Calculated properties

CrO4Ru (Cmmm); r2SCAN; volume of the conventional unit cell (12 atoms) 120.6 Å³
Ba2CdB6O12 (R-3); SevenNet-0 (machine-learned potential); cell volume V (hexagonal axes, 63 atoms) 809.5 Å³
AlGa3InN5 (Imm2); PBE; volume of the conventional unit cell 246.5 Å³; number of formula units Z 2; volume per atom 12.32 Å³
HfPbSe6Sr2 (P4mm); r2SCAN; unit cell volume 308.4 Å³; number of formula units Z 1
Li3Mo6N8 (R-3m); PBEsol; volume of the unit cell (hexagonal axes, Z = 3) 518.2 Å³; volume per atom 10.16 Å³
Al10MoNb (P312); r2SCAN-L; unit cell volume 185.1 Å³; number of formula units Z 1
Ti4Nb13 (I4/m); r2SCAN; unit cell volume (34 atoms) 605.5 Å³
InPdPt (C2/m); PET-OMAD-S (machine-learned potential); volume of the conventional unit cell (Z = 4) 195.4 Å³
AlGaSe5 (I-4); HSE06; unit-cell volume (Z = 2) 354.3 Å³
VSbO4 (vanadium antimonate) (I4_1md); PBE+U; unit-cell volume 274.6 Å³; number of atoms in the cell 24
KCuO2 (potassium cuprate(III)) (Cmcm); PBEsol+D3(BJ); unit cell volume 259.4 Å³; number of atoms in the cell 16
TiW6 (Fmmm); PBEsol; unit cell volume 442.0 Å³; number of atoms in the cell 28; volume per atom 15.79 Å³
FHfN (R-3m); r2SCAN; cell volume (hexagonal axes, 18 atoms) 207.2 Å³; volume per atom 11.51 Å³
AsGa3P2 (I-4m2); MACE-MPA-0+D3(BJ) (machine-learned potential); cell volume V (Z = 2) 253.1 Å³
Al2GaInO6 (R3); r2SCAN; unit cell volume (hexagonal axes) 289.6 Å³; number of formula units Z 3
HgHfF6 (R-3); HSE06; volume of the unit cell (hexagonal axes, 24 atoms) 476.0 Å³